Q: What does a model fitted to full electron-phonon transport (PBEsol, on bands fitted to HSE06's, with spin-orbit coupling) give for 1T-PtS₂?
A: The highest direction-averaged electron power factor (PF), modelled by a fit to full matrix elements is 49 μW/(cm K²).